Formula, Symmetry, Theory, Remark, Result
Li₄Ba₃Sn₈, "C2/m, No. 12", r²SCAN+SOC, "The undoped crystal's own electrons and holes change the coefficient by 10 μV/K or more up to 10²⁰ per cm³ at 300 K, up to 10²¹ at 600 K and up to 10²¹ at 900 K, and the second set's often at heavier doping and lower temperature too. Those values, of which some even have their sign reversed, hang on the overlap, and on giving electrons and holes the same relaxation time. r2SCAN can close a real gap. HSE06 gives these bands no gap", intrinsic electrical conductivity divided by the relaxation time at 300 K 51 ×10¹⁸ per Ω m s; intrinsic electrical conductivity divided by the relaxation time at 600 K 53 ×10¹⁸ per Ω m s; intrinsic electrical conductivity divided by the relaxation time at 900 K 56 ×10¹⁸ per Ω m s
HfZr₂Ni₄Si₄, "Immm, No. 71", DFT-r2SCAN, -, "optical dielectric constant (real part, 633 nm) 4.0; ε″(633 nm) 21"